Computed values

r2SCAN run on orthorhombic cerium rhodium germanide CeRhGe [Pnma, orthorhombic] finished: dNN(Rh–Ge) = 2.51 angstrom, dNN(Ce–Rh) = 2.99 angstrom
r2SCAN run on orthorhombic samarium zirconium sulfide Sm₂ZrS₅ [Pnma, orthorhombic] finished: dNN(Zr–S) = 2.54 angstrom, dNN(Sm–S) = 2.86 angstrom
r2SCAN run on ZrBeCd [Cmcm] finished: nearest-neighbour spacing d(Be–Be) = 2.11 angstrom, dNN(Be–Cd) = 2.58 angstrom, dNN(Zr–Be) = 2.68 angstrom
r2SCAN run on NiPd4Ag2 [Cmmm] finished: dNN(Ni–Pd) = 2.57 angstrom, nearest-neighbour spacing d(Ag–Ag) = 2.77 angstrom, nearest-neighbour spacing d(Pd–Pd) = 2.77 angstrom
r²SCAN+rVV10 run on double perovskite LuNaCs₂Cl₆ finished: dNN(Lu–Cl) = 2.57 angstrom, dNN(Na–Cl) = 2.71 angstrom, dNN(Cs–Cl) = 3.73 angstrom
r2SCAN run on hexagonal intermetallic Y₃CoIn₃Sn₂ [P6̄2m, hexagonal] finished: dNN(Co–In) = 2.79 angstrom, dNN(Y–Co) = 2.90 angstrom, dNN(In–Sn) = 2.97 angstrom
r²SCAN+rVV10 run on CsLiAuSb [R3m] finished: dNN(Au–Sb) = 2.76 angstrom, dNN(Li–Sb) = 2.76 angstrom, dNN(Cs–Li) = 3.33 angstrom
r2SCAN run on K3PbCd2F9 [P-3m1] finished: dNN(Cd–F) = 2.17 angstrom, dNN(Pb–F) = 2.40 angstrom, dNN(K–F) = 2.79 angstrom
r²SCAN+U run on tetragonal HfGeMoO₆ [P4₂nm, tetragonal] finished: dNN(Ge–O) = 1.90 angstrom, dNN(Mo–O) = 2.02 angstrom, dNN(Hf–O) = 2.06 angstrom
r2SCAN run on cubic intermetallic Fe₂CrGa [F4̄3m, cubic] finished: dNN(Fe–Cr) = 2.54 angstrom, dNN(Fe–Ga) = 2.54 angstrom
r2SCAN run on cubic intermetallic EuAcPd₄ [F4̄3m, cubic] finished: nearest-neighbour spacing d(Pd–Pd) = 2.78 angstrom, dNN(Eu–Pd) = 3.26 angstrom, dNN(Ac–Pd) = 3.27 angstrom
r2SCAN run on orthorhombic CmSeCl [Pnma, orthorhombic] finished: minimum Cm–Cl interatomic distance = 2.86 angstrom, minimum Cm–Se interatomic distance = 3.00 angstrom